Simulation summary

GaAl5Sb6 in No. 25; PET-OMAD-S (machine-learned potential); unit cell volume: 348.5 Å³; number of atoms in the cell: 12
Al2TeSe2 in Imm2; HSE06+D3; unit cell volume (10 atoms): 256.5 Å³